Ni3CoMnSc [R3m]
functional: r2SCAN meta-GGA
density: 7.21 g/cm³
energy above competing phases: 11 meV/atom
cohesive energy: 4.66 eV/atom
states at Fermi level: 0.45 per eV per atom

skutterudite Pt4BaGe12
functional: r2SCAN meta-GGA
net moment: 0.00 μB/atom

CuInSnTe4 [I-4]
functional: r2SCAN+rVV10
net moment: 0.00 μB/atom

Ta2RbAsS2 [P63/mmc]
functional: r2SCAN+rVV10
energy of formation: -1.07 eV/atom